Calculated properties

At the r²SCAN level, LaScNi2P2 (P-3m1, trigonal) shows a plasma frequency of 3.22 eV, a rms Fermi velocity of 4.46 ×10⁵ m/s, a resistivity times mean free path of 22.5 ×10⁻¹⁶ Ω m², a lowest plasma frequency of 2.35 eV, a highest plasma frequency of 3.57 eV and a resistivity times mean free path along best axis of 19.0 ×10⁻¹⁶ Ω m².
According to r²SCAN, Zn4Al5 (I4/mmm) has a plasma frequency of 10.93 eV, a rms Fermi velocity of 14.8 ×10⁵ m/s, a resistivity times mean free path of 6.43 ×10⁻¹⁶ Ω m², a lowest plasma frequency of 10.75 eV, a highest plasma frequency of 11.29 eV and a resistivity times mean free path along best axis of 6.01 ×10⁻¹⁶ Ω m².
At the r²SCAN level, CaMgPd2Ge2 (P-3m1, trigonal) shows a plasma frequency of 5.58 eV, a rms Fermi velocity of 7.16 ×10⁵ m/s, a resistivity times mean free path of 12.1 ×10⁻¹⁶ Ω m², a lowest plasma frequency of 2.88 eV, a highest plasma frequency of 6.53 eV and a resistivity times mean free path along best axis of 9.21 ×10⁻¹⁶ Ω m².
At the r²SCAN level, Sc2Rh3Zn2 (C2/m, monoclinic) shows a plasma frequency of 4.05 eV, a rms Fermi velocity of 4.87 ×10⁵ m/s, a resistivity times mean free path of 15.6 ×10⁻¹⁶ Ω m², a lowest plasma frequency of 3.49 eV, a highest plasma frequency of 4.90 eV and a resistivity times mean free path along best axis of 11.1 ×10⁻¹⁶ Ω m².
At the r²SCAN level, Sr2CaYS4 (P2/m, monoclinic) shows a plasma frequency of 3.45 eV, a rms Fermi velocity of 6.93 ×10⁵ m/s, a resistivity times mean free path of 28.8 ×10⁻¹⁶ Ω m², a lowest plasma frequency of 3.22 eV, a highest plasma frequency of 3.65 eV and a resistivity times mean free path along best axis of 26.5 ×10⁻¹⁶ Ω m².
At the r²SCAN level, Sc3Rh2IrSn3 (P-62m, hexagonal) shows a plasma frequency of 3.30 eV, a rms Fermi velocity of 3.68 ×10⁵ m/s, a resistivity times mean free path of 18.1 ×10⁻¹⁶ Ω m², a lowest plasma frequency of 3.10 eV, a highest plasma frequency of 3.67 eV and a resistivity times mean free path along best axis of 15.7 ×10⁻¹⁶ Ω m².
According to r²SCAN, Cu2Au4Ga (I4/mmm, tetragonal) has a plasma frequency of 6.63 eV, a rms Fermi velocity of 9.71 ×10⁵ m/s, a resistivity times mean free path of 11.2 ×10⁻¹⁶ Ω m², a lowest plasma frequency of 6.34 eV, a highest plasma frequency of 6.77 eV and a resistivity times mean free path along best axis of 10.9 ×10⁻¹⁶ Ω m².
According to r2SCAN+rVV10, Hg2GeSe (Pmn2_1, orthorhombic) has a plasma frequency of 4.01 eV, a rms Fermi velocity of 10.2 ×10⁵ m/s, a resistivity times mean free path of 34.6 ×10⁻¹⁶ Ω m², a lowest plasma frequency of 3.05 eV, a highest plasma frequency of 4.61 eV and a resistivity times mean free path along best axis of 28.1 ×10⁻¹⁶ Ω m².